Computed values

Calculations on amorphous B2Ca2O5 on monolayer WSe2 with dielectric-dependent PBE0 (remark: a learned potential made the glass; this method failed its lab check) yield a theoretical insulator gap of 7.245 eV.

With dielectric-dependent PBE0, we obtain for the amorphous SnO2–Si interface (remark: a learned potential made the glass; this method failed its lab check) a theoretical insulator gap of 2.889 eV.

With dielectric-dependent PBE0, we obtain for amorphous HfO2 on Si (remark: a learned potential made the glass; this method failed its lab check) a theoretical insulator gap of 6.233 eV.

With dielectric-dependent PBE0, we obtain for the amorphous Zr0.9Mg0.1O1.9–1L MoS2 interface (remark: a learned potential made the glass; this method failed its lab check) a theoretical insulator gap of 5.519 eV.

With dielectric-dependent PBE0, we obtain for the amorphous Ti0.9Tb0.1O1.95–4H-SiC interface (remark: a learned potential made the glass; 4f levels left out) a theoretical insulator gap of 4.704 eV.

Calculations on the amorphous Hf0.7Al0.3O1.35N0.34–GaN interface with dielectric-dependent PBE0 (remark: a learned potential made the glass) yield a theoretical insulator gap of 4.897 eV.

Calculations on amorphous Hf0.8Mg0.2O1.8 on Si with dielectric-dependent PBE0 (remark: a learned potential made the glass; this method failed its lab check) yield a theoretical insulator gap of 6.188 eV.

Calculations on the amorphous Be0.4Ca0.6O–GaN interface with dielectric-dependent PBE0 (remark: a learned potential made the glass) yield a theoretical insulator gap of 5.756 eV.